First-principles data

In2Te (Cmcm) by PET-OMat-S (machine-learned potential) → lowest optical phonon frequency at Γ (imaginary shown as negative) 21.83 cm-1
CaAgPtGe2 (I-4m2) by PET-OMAD-S (machine-learned potential) → lowest optical phonon frequency at Γ (imaginary shown as negative) 55.72 cm-1